Computed values

Crystal & Space group & System & Theory & Result \\
\hline
rock-salt HfN & Fm-3m & -0.8% uniaxial strain along [110] & PET-OMat-S (machine-learned potential) & energy relative to the unstrained cell 0.668 meV/atom; uniaxial stress, positive in tension -2.370 GPa \\
orthorhombic tridymite (silica) & No. 20 & +1.5% strain along [100], no Poisson relaxation & non-SCC DFTB (tight binding) & energy relative to the unstrained cell 0.598 meV/atom; uniaxial stress, positive in tension 0.932 GPa \\
SrGaSiH & No. 156 & (0001) biaxial strain, ε$_{∥}$ = +3.6%, ε$_{⊥}$ = 0 & DFT (PBEsol) & energy relative to the unstrained cell 24.85 meV/atom; mean in-plane stress, positive in tension 5.742 GPa \\
Cu2ZnSnSe4 & I-42m & +4.5% biaxial strain in the (001) plane, other dimensions held & DFT (PBEsol) & energy relative to the unstrained cell 36.12 meV/atom; mean in-plane stress, positive in tension 4.941 GPa \\
HgZn$_{3}$Se$_{2}$Te$_{2}$ & No. 25 & (001) biaxial strain, ε$_{∥}$ = +1%, ε$_{⊥}$ = 0 & DFT (PBEsol) & energy relative to the unstrained cell 1.438 meV/atom; mean in-plane stress, positive in tension 1.124 GPa \\
GaBP2 & R3m & +3.6% shear strain between [0001] and [1-100] & PET-OMAD-S (machine-learned potential) & energy relative to the unstrained cell 3.572 meV/atom; shear stress 2.028 GPa \\
zinc blende ZnS & - & uniaxially strained by -0.8% along [111] & PW91 & energy relative to the unstrained cell 0.491 meV/atom; uniaxial stress, positive in tension -0.933 GPa \\
palladium & No. 225 & (001) in-plane biaxial strain of -3% & GFN1-xTB (tight binding) & energy relative to the unstrained cell 0.694 meV/atom; mean in-plane stress, positive in tension -1.565 GPa \\
diamond cubic tin & - & uniaxially strained by -2.4% along [110] & PET-OMAD-S (machine-learned potential) & energy relative to the unstrained cell 3.395 meV/atom; uniaxial stress, positive in tension -1.278 GPa \\
B3 aluminum antimonide & - & (110) in-plane biaxial strain of -3% & PBE+D3 & energy relative to the unstrained cell 18.80 meV/atom; mean in-plane stress, positive in tension -3.422 GPa \\
ordered Mg$_{0.75}$Zn$_{0.25}$O & No. 160 & (0001) in-plane biaxial strain of -1% & MACE-MPA-0 (machine-learned potential) & energy relative to the unstrained cell 2.206 meV/atom; mean in-plane stress, positive in tension -3.635 GPa \\
ordered Si$_{0.5}$Ge$_{0.5}$ & No. 164 & uniaxially strained by +1.2% along [0001] & r2SCAN meta-GGA & energy relative to the unstrained cell 1.801 meV/atom; uniaxial stress, positive in tension 2.296 GPa \\